[r2SCAN] C6Ta3Ti2W (P-3m1), +0.5% axial strain in the [11-20] direction: average transverse strain = -0.117 %
[r2SCAN] AgAuCs2Te2 (P-6m2), -1% axial strain in the [0001] direction: average transverse strain = 0.121 %